Calculated properties

Crystal  Space group  System  Functional  Remark  Result
GeN₈Y₆Zn  P4̄2m  -  r2SCAN  -  mh* (harmonic average over directions) 1.755 m_e
AlInLi₂Se₄  I4̄  -  TM  -  mh* (harmonic average over directions) 0.650 m_e
Ne  Im-3m  -  HSEsol  doubtful  mh* (harmonic average over directions) 6.026 m_e
AgGeInO₄  I4̄  -  r2SCAN  doubtful  mh* (harmonic average over directions) 3.479 m_e
NaRbSe₂Zn  C2/c  -  r2SCAN  -  mh* (harmonic average over directions) 0.795 m_e
N₂OZr₂  I4/mmm  -  PBEsol  doubtful  mh* (harmonic average over directions) 0.741 m_e
LaFCl2  R3m  +1.5% uniaxial strain along [1-100], other dimensions held  HSE06+D3  -  mh* (harmonic average over directions) 1.260 m_e; strain energy Es 1.600 meV/atom; longitudinal stress in uniaxial tension (+) or compression (−) 1.522 GPa
CdHgTe₄Zn₂  Pm  -1.2% equibiaxial strain in (001)  PBEsol  -  mh* (harmonic average over directions) 0.116 m_e; strain energy Es 2.278 meV/atom; ⟨σ∥⟩ (tension positive) -0.931 GPa
C4H5N3O5  P-1  -  rVV10  doubtful  mh* (harmonic average over directions) 3.529 m_e
GePd₄Si₂SnZr₄  Pm  -  r²SCAN+rVV10  -  mh* (harmonic average over directions) 0.520 m_e
In3GaAl2As6  C222  -  PBEsol  -  mh* (harmonic average over directions) 0.072 m_e
orthorhombic lanthanum lutetium oxide  -  -1.2% equibiaxial strain in (100)  PBEsol  -  mh* (harmonic average over directions) 1.073 m_e; strain energy Es 3.619 meV/atom; ⟨σ∥⟩ (tension positive) -3.057 GPa